According to DFT-r2SCAN, PtPdNi₆ [Pmm2] has a density of states within about 0.4 eV of the Fermi level of 1.279 states/eV per atom, a spin polarisation near the Fermi level of -76.71 % and a largest spin moment on one atom of 0.856 μB. At the r2SCAN+rVV10 level, Ir2Rh3Pt2 [C2/m] shows a density of states within about 0.2 eV of the Fermi level of 1.293 states/eV per atom. At the DFT-r2SCAN level, RhPt₃Ga₂ [Pmc2₁] shows a field gradient Vzz (Rh) of -2.95 ×10²¹ V/m² and a field gradient's asymmetry (Rh) of 0.57. According to DFT-r2SCAN, SrNiCuGa [R3m] has a field gradient Vzz (Ga) of 12.4 ×10²¹ V/m², a field gradient's asymmetry (Ga) of 0.00, a quadrupole coupling size (Ga) of 51.2 MHz and a highest NQR line (Ga) of 25.6 MHz. According to r2SCAN+rVV10, Ba₂HOBr [P3m1] (for T = 300 K) has a lattice thermal conductivity of 4.2 W/(m K), an isotopically pure lattice thermal conductivity of 4.2 W/(m K), a lattice thermal conductivity in 100 nm grains of 3.1 W/(m K), a lattice thermal diffusivity of 3.2 mm²/s, an isochoric heat capacity of 1.32 MJ/(m³ K) and a heat capacity weighted anharmonic linewidth percent of frequency of 2.1. According to DFT-r2SCAN, Ta₃Pd₂ [I4/mmm] has a volume of 16.7 Å³ per atom. At the DFT-r2SCAN level, Ca₂La₇ [P3̄1m] shows a largest spin moment within a sphere of 0.59 μB. At the r2SCAN+U level, CdCo₂F₆ [P3̄1m] shows a mean electron effective mass of 0.50 electron masses.